{"compound": "BiBa₆Na₂SbO₁₂", "space_group": "R3̄", "method": "PBE", "conventional cell volume (hexagonal axes) [Å³]": 1158, "number of atoms in the cell": 66}
{"compound": "ZnAgSH", "space_group": "R3̄m", "method": "PBEsol", "volume of the conventional unit cell (hexagonal axes, 24 atoms) [Å³]": 353.9}